Simulation summary

PdPt2Sb2 (R-3m)
functional: PBEsol+DMFT
electronic specific-heat coefficient γ: 4.285 mJ/(mol K²)

Mg4Zn (I4/m)
functional: DFT-r2SCAN
E_hull: 64 meV atom⁻¹
cohesive energy per atom: 1.65 eV/atom
electronic DOS g(EF): 0.36 per eV per atom
bare electronic specific heat coefficient γ: 4.30 mJ/(mol K²)
ρ: 2.63 g/cc